We ran r²SCAN+rVV10 on boron monosulfide (P-3m1) and found that its calculated layer band gap is 3.24 eV and its calculated layer least direct gap is 3.82 eV.

When a scandium-on-titanium substitution in Ti–O glass (33.3 at.% Ti and 66.7 at.% O) is calculated with HSE (remark: this method failed its lab check; a learned potential made the glass; the carrier often lies away from the defect), the standard deviation over sites of the transition level above valence band (0/-1) is 0.19 eV.